DFT results

crystal; space group; functional; result
TlI3; Pnma; PET-MAD-S 1.6 (machine-learned potential); "unit-cell volume 653.4 Å³; number of atoms in the cell 16"
Ti2PtS4Se2; P3m1; r2SCAN+D3(BJ); "unit-cell volume 181.3 Å³; number of formula units Z 1"